Formula, Space group, Functional, "Lattice vibrational entropy (r2SCAN, T = 298 K) [J/(mol K)]", Softest cell-doubling zone-boundary phonon in r2SCAN (imaginary frequencies given as negative) [cm^-1], Highest Γ-point phonon frequency without LO-TO splitting (r2SCAN) [cm^-1], ⟨ωph⟩ (r2SCAN) [cm^-1], Zero-point energy EZP from r2SCAN phonons [meV atom⁻¹], "First phonon band gap edge ratio from r2SCAN (upper/lower, 1 when there is no gap)"
Ba2Ge2Se5, Pnma, "r2SCAN+rVV10, harmonic", 377.1, 22, 299, 126, 23.4, 1.1